Calculated properties

Q: What does GFN1-xTB (tight binding) give for ordered Ge0.25Si0.75 (#156)?
A: The atomic volume is 23 Å3/atom.

Task: estimate the DFT-PBE result for MoS2 (#44).
Answer: volumetric mass density 4.60 g cm⁻³, energy relative to the most stable decomposition products 231 meV/atom, cohesive energy per atom 4.80 eV/atom and D(E_F) 0.21 per eV per atom
Experimentally, MoS2 (P63/mmc) has a cohesive energy of 5.13 eV per atom (heats of formation). Experimentally, MoS2 (molybdenite, P63/mmc) has a density of 5.06 g/cm³.

Task: estimate the WC result for the (001) face of GeSiN2O (#4) (14.4 Å film).
Answer: theoretical E_gap 2.8 eV

Q: What does DFT-PBEsol give for cubic sodium tungsten bronze (NaWO3)?
A: The heat of formation is -2.2 eV/atom.

Task: estimate the MACE-MPA-0 (machine-learned potential) result for rock-salt HgTe (#225).
Answer: compression modulus 45 GPa
Experiment gives HgTe (zincblende, F-43m) a bulk modulus of 43 GPa.

Task: estimate the DFT-PBEsol result for ZrO2 (P42/nmc) (+3% biaxial strain in the (001) plane).
Answer: ε_zz (z normal to the (001) plane) -1.059 %

Task: estimate the DFT-PBEsol result for CuAu-ordered Ga0.5Al0.5As (#115) (-1.2% uniaxial strain along [001]).
Answer: VRH shear modulus G 41.21 GPa, polycrystalline Young's modulus (Hill) 103.8 GPa, second-order elastic constant C11 133.9 GPa, second-order elastic constant C12 28.78 GPa and second-order elastic constant C13 54.03 GPa

Task: estimate the PET-OMat-S (machine-learned potential) result for RuNiAl2 (P4/mmm).
Answer: heat of formation -0.7 eV/atom